First-principles data

* Ba4 Br1 Cl1 Se2 (P2/m): r2SCAN+rVV10 n(Cl 3p) per atom summed over filled states 5.8, occupied Cl 3p band center relative to the Fermi level -6.74 eV
* Br6 Pd1 Se2 (P-1), at 1 GPa: r2SCAN+D3(BJ) lowest zone-center optical phonon frequency (negative if imaginary) 42.27 cm⁻¹
* Cs3 Li1 O16 Ti7 (P1), O-site N, Wyckoff position 1a at (0.45, 0.33, 0.58), chemical potentials most favourable to the defect: r2SCAN with HSE06 band edges (remark: further charges may be stable) ΔH<sub>f</sub> (E<sub>F</sub> = E<sub>VBM</sub> + E<sub>g</sub>/2) 1.78 eV
* Te8 V5 (C2/m): r2SCAN+rVV10 calculated band gap with SOC 0.00 eV
* Ag7 Al5 La1 (Imm2): DFT-r2SCAN atomic volume 18.0 A^3/atom
* SrGa<sub>4</sub>(112) (I4/mmm)/CuCrO<sub>2</sub>(1-102) (R-3m) junction: r2SCAN+rVV10 shortest interfacial contact distance 2.39 Å, interfacial dipole -0.54 eV
* Sc5 Sn1 Zn2 (I4/mcm): DFT-r2SCAN imaginary part of the dielectric constant due to interband transitions at 0.5 eV 71, imaginary part of the dielectric constant due to interband transitions at 0.75 eV 56, imaginary part of the dielectric constant due to interband transitions at 1 eV 44, imaginary part of the dielectric constant due to interband transitions at 1.25 eV 27, imaginary part of the dielectric constant due to interband transitions at 1.5 eV 18, imaginary part of the dielectric constant due to interband transitions at 2 eV 9.3
* Ga2 O6 Sr3 (I4/mmm), interstitial Ga: DD-RSH-CAM (3+/1+) CTL above the VBM 3.87 eV, (3+/1+) CTL below the CBM 0.46 eV